{"compound": "junction between AlGaSb (Al content 6.25%) and In0.4375Ga0.5625P0.3125Sb0.6875, (001) orientation, at the in-plane lattice constant of GaSb", "method": "HSE06 + spin-orbit coupling", "valence-band edge of Al0.0625Ga0.9375Sb above that of In0.4375Ga0.5625P0.3125Sb0.6875 [eV]": 0.084, "computed energy gap of Al0.0625Ga0.9375Sb [eV]": 0.640}
{"compound": "junction between GaSb and ZnCdSe (Zn content 6.25%), (110) orientation, at the in-plane lattice constant of GaSb", "method": "HSE06 + spin-orbit coupling", "valence-band edge of GaSb above that of Zn0.0625Cd0.9375Se [eV]": 1.476, "computed energy gap of GaSb [eV]": 0.593, "computed energy gap of Zn0.0625Cd0.9375Se [eV]": 1.394}